B3LYP run on hafnium germanate (HfGeO4) (C2221) finished: theoretical direct gap E_g,dir = 6.438 eV
RPA@r2SCAN run on LaIrZn (P-6m2) finished: formation enthalpy = -0.5 eV/atom
r2SCAN+rVV10 run on La5Sb4As (I4/mmm) finished: spectral reflectance R(λ) at 450 nm = 37 %, spectral reflectance R(λ) at 550 nm = 36 %, spectral reflectance R(λ) at 633 nm = 34 %, spectral reflectance R(λ) at 650 nm = 35 %
DFT-r2SCAN run on Ti4GaC3 (P63/mmc) finished: net magnetization = 0.0 Bohr magnetons per atom
r2SCAN+U run on BiMn2O2(PO4) (Pnma) finished: dν/dP of the highest-wavenumber mode = 5.3 cm-1/GPa, mode Grüneisen parameter of the highest-frequency phonon = 0.42, minimum mode Grüneisen parameter γ_min (ω ≥ 50 cm-1) = -8.3, bulk modulus of elasticity = 88 GPa
DFT-r2SCAN run on Tl2MnCrS4 (Fddd) finished: antiferromagnetic ordering temperature = 123 K, T_MF = 315 K, maximum magnon propagation speed = 11 km s⁻¹, velocity of the slowest spin waves = 4.4 km s⁻¹
r2SCAN+SOC run on SnGe3Te4 (Pmn21), electrons in the conduction band (remark: The undoped crystal's own electrons and holes change the coefficient by 10 μV/K or more up to 10¹⁸ per cm³ at 600 K and up to 10¹⁹ at 900 K, and the second set's often at heavier doping and lower temperature too. Those values, of which some even have their sign reversed, hang on the gap, and on giving electrons and holes the same relaxation time. r2SCAN usually makes a gap too narrow. HSE06 gives these bands a gap of 0.64 eV) finished: maximum PF/τ at room temperature with a Seebeck coefficient of at least 100 μV/K in magnitude = 25 ×10¹⁰ W/(m K² s)
r2SCAN+SOC run on Ba2I3Br (C2/m) finished: hole-band spin splitting = 0.00 meV, valence-band spin-splitting coefficient α = 0.00 eV Å, conduction band spin-splitting energy = 0.00 meV, SOC-induced spin-splitting parameter α (conduction band) = 0.00 eV Å